Crystal & Symmetry & Method & Remark & Result \\
\hline
BaCu$_{2}$SnSeS$_{3}$ & P1 & r²SCAN & signs depend on the cell's orientation & second-harmonic coefficient (d23) 65.5 pm/V; second-harmonic coefficient (d22) -51.9 pm/V; second-harmonic coefficient (d11) 47.0 pm/V; second-harmonic coefficient (d12) -34.7 pm/V; second-harmonic coefficient (d31) 33.6 pm/V; second-harmonic coefficient (d14) 9.14 pm/V \\
ZnAl$_{2}$Te$_{3}$Se & P1 & r²SCAN & signs depend on the cell's orientation & second-harmonic coefficient (d14) 32.8 pm/V; second-harmonic coefficient (d32) 5.26 pm/V; second-harmonic coefficient (d22) 4.43 pm/V; second-harmonic coefficient (d31) -4.39 pm/V; second-harmonic coefficient (d23) 3.48 pm/V; second-harmonic coefficient (d12) 2.20 pm/V \\
RuAsP & Pmn2$_{1}$ & r²SCAN & signs depend on the cell's orientation & second-harmonic coefficient (d33) -154 pm/V; second-harmonic coefficient (d31) -33.0 pm/V; second-harmonic coefficient (d32) -23.4 pm/V \\
half-Heusler TiCoAs & - & r²SCAN & signs depend on the cell's orientation & second-harmonic coefficient (d14) 8.05 pm/V \\
ordered MoSe$_{0.5}$S$_{1.5}$ & P-6m2 & r²SCAN & signs depend on the cell's orientation & second-harmonic coefficient (d22) 3.39 pm/V \\
AgAlTeSe & I2$_{1}$2$_{1}$2$_{1}$ & r²SCAN & signs depend on the cell's orientation & second-harmonic coefficient (d14) 21.3 pm/V \\
Mg3TeO6 & R3 & r²SCAN & signs depend on the cell's orientation & second-harmonic coefficient (d33) -1.52 pm/V; second-harmonic coefficient (d11) -1.12 pm/V; second-harmonic coefficient (d22) 0.99 pm/V; second-harmonic coefficient (d31) -0.04 pm/V \\
BaLa$_{2}$Ge$_{2}$S$_{8}$ & Cc & r²SCAN & signs depend on the cell's orientation & second-harmonic coefficient (d11) -7.80 pm/V; second-harmonic coefficient (d12) -2.38 pm/V; second-harmonic coefficient (d31) 2.06 pm/V; second-harmonic coefficient (d33) 1.57 pm/V; second-harmonic coefficient (d32) -0.90 pm/V; second-harmonic coefficient (d13) -0.50 pm/V \\
Bi7Ta3O18 & P1 & r²SCAN & signs depend on the cell's orientation & second-harmonic coefficient (d22) 0.17 pm/V; second-harmonic coefficient (d16) -0.14 pm/V; second-harmonic coefficient (d23) -0.09 pm/V; second-harmonic coefficient (d14) -0.04 pm/V \\
calcium lanthanum hafnium oxide (CaLa$_{2}$HfO$_{6}$) & R3 & r²SCAN & signs depend on the cell's orientation & second-harmonic coefficient (d31) 1.19 pm/V; second-harmonic coefficient (d22) 0.75 pm/V; second-harmonic coefficient (d11) 0.72 pm/V; second-harmonic coefficient (d33) -0.59 pm/V \\